{"compound": "TiPd₃Cu₂", "space_group": "P-3m1, No. 164", "method": "r2SCAN meta-GGA", "unit-cell volume (Z = 4) [Å³]": 332.4}
{"compound": "DyTiGe", "space_group": "P4/nmm, No. 129", "method": "r2SCAN meta-GGA", "unit-cell volume [Å³]": 125.5, "number of atoms in the cell": 6, "volume per atom [Å³]": 20.92}
{"compound": "SrMgRh2N2", "space_group": "P4/mmm", "method": "PET-OMAD-S (machine-learned potential)", "unit-cell volume [Å³]": 93.51, "number of formula units Z": 1}
{"compound": "Sn2SSe", "space_group": "R-3m", "method": "DFT (PBEsol)", "unit-cell volume (hexagonal axes, 12 atoms) [Å³]": 299.4}
{"compound": "SrAl₂O₄", "space_group": "Pnma, No. 62", "method": "r2SCAN+D3(BJ)-ATM", "unit-cell volume (Z = 4) [Å³]": 282.3}
{"compound": "ordered MgGe₀.₅Si₀.₅", "space_group": "Amm2, No. 38", "method": "r2SCAN meta-GGA", "unit-cell volume [Å³]": 152.8, "number of atoms in the cell": 8}
{"compound": "WPt₂Al₄", "space_group": "R-3m, No. 166", "method": "DFT (PBEsol)", "unit-cell volume (hexagonal axes, Z = 3) [Å³]": 326.2}
{"compound": "TiSi₃O₈", "space_group": "C2/m, No. 12", "method": "PET-OMAD-S (machine-learned potential)", "unit-cell volume (Z = 2) [Å³]": 202.8, "volume per atom [Å³]": 8.452}
{"compound": "CaMgGe4O10", "space_group": "P1", "method": "MACE-MPA-0 (machine-learned potential)", "unit-cell volume [Å³]": 182.4, "number of formula units Z": 1}
{"compound": "LiVS₂", "space_group": "R-3m, No. 166", "method": "r2SCAN+rVV10", "unit-cell volume (hexagonal axes, Z = 3) [Å³]": 187.8}
{"compound": "PtSiS", "space_group": "Pca21", "method": "r2SCAN meta-GGA", "unit-cell volume (Z = 4) [Å³]": 196.1}
{"compound": "HfPtS4", "space_group": "P3m1", "method": "PET-OMat-S+D3(BJ) (machine-learned potential)", "unit-cell volume [Å³]": 120.6, "number of formula units Z": 1}
{"compound": "CsAg2In2As3", "space_group": "P-4m2", "method": "SevenNet-0 (machine-learned potential)", "unit-cell volume [Å³]": 225.0, "number of atoms in the cell": 8}
{"compound": "Ru₃Pt", "space_group": "P-6m2, No. 187", "method": "r2SCAN meta-GGA", "unit-cell volume [Å³]": 55.88, "number of atoms in the cell": 4, "volume per atom [Å³]": 13.97}
{"compound": "IrCu₂Al₃", "space_group": "Fmm2, No. 42", "method": "DFT (PBEsol)", "unit-cell volume [Å³]": 327.5, "number of formula units Z": 4}
{"compound": "TaNbSi", "space_group": "Fmmm", "method": "MS1", "unit-cell volume (Z = 8) [Å³]": 384.7}
{"compound": "TaWTe₄", "space_group": "Pmn2₁, No. 31", "method": "r2SCAN+D4", "unit-cell volume [Å³]": 315.7, "number of atoms in the cell": 12}
{"compound": "Si₃CGe₂", "space_group": "I-4m2, No. 119", "method": "PET-OMat-S (machine-learned potential)", "unit-cell volume [Å³]": 208.8, "number of atoms in the cell": 12}
{"compound": "Ra₃CoO₅", "space_group": "I4/mcm, No. 140", "method": "r2SCAN+U", "unit-cell volume [Å³]": 670.0, "number of atoms in the cell": 36}
{"compound": "Al2AsP", "space_group": "P-4m2", "method": "r2SCAN+rVV10", "unit-cell volume [Å³]": 86.16, "number of formula units Z": 1}
{"compound": "ZnInF6", "space_group": "R-3", "method": "r2SCAN meta-GGA", "unit-cell volume (hexagonal axes, 24 atoms) [Å³]": 316.2, "volume per atom [Å³]": 13.18}
{"compound": "rock-salt LaSb", "method": "DFT (PBEsol)", "unit-cell volume (8 atoms) [Å³]": 268.6}
{"compound": "LuH₂Br", "space_group": "R-3m, No. 166", "method": "r2SCAN+D4+SOC", "unit-cell volume (hexagonal axes) [Å³]": 350.3, "number of atoms in the cell": 24, "volume per atom [Å³]": 14.60}
{"compound": "YC₆", "space_group": "R-3m, No. 166", "method": "PET-OMat-S (machine-learned potential)", "unit-cell volume (hexagonal axes, 21 atoms) [Å³]": 216.2, "volume per atom [Å³]": 10.30}
{"compound": "Li₂PdGa", "space_group": "F-43m, No. 216", "method": "r2SCAN meta-GGA", "unit-cell volume (16 atoms) [Å³]": 221.0}
{"compound": "WRh₃", "space_group": "P6₃/mmc, No. 194", "method": "MACE-MPA-0 (machine-learned potential)", "unit-cell volume [Å³]": 115.2, "number of atoms in the cell": 8}
{"compound": "Ti₃Al₃Si₂C₄", "space_group": "P-3m1, No. 164", "method": "DFT (PBEsol)", "unit-cell volume [Å³]": 141.1, "number of formula units Z": 1}
{"compound": "MgZn₃S₃Se", "space_group": "R3m, No. 160", "method": "SevenNet-l3i5 (machine-learned potential)", "unit-cell volume (hexagonal axes) [Å³]": 523.5, "number of formula units Z": 3}
{"compound": "ZrNiZn₃", "space_group": "P2₁/m, No. 11", "method": "r2SCAN meta-GGA", "unit-cell volume (Z = 2) [Å³]": 148.4}
{"compound": "In₂SnBr₂I₂", "space_group": "C2/m, No. 12", "method": "PET-OMat-S (machine-learned potential)", "unit-cell volume (Z = 2) [Å³]": 554.5, "volume per atom [Å³]": 39.61}
{"compound": "Y₃NiSe₂", "space_group": "Immm, No. 71", "method": "r2SCAN meta-GGA", "unit-cell volume [Å³]": 284.6, "number of atoms in the cell": 12}
{"compound": "AuPd₃", "space_group": "Cmmm, No. 65", "method": "OFR2", "unit-cell volume (Z = 2) [Å³]": 122.0}